Simulation summary

anisotropic Eliashberg theory in r2SCAN predicts that Ga2Ni (Fm-3m) (spin-orbit: if heavy) has an anisotropic Eliashberg Tc (r2SCAN, with any spin-orbit correction) of 0.4 K.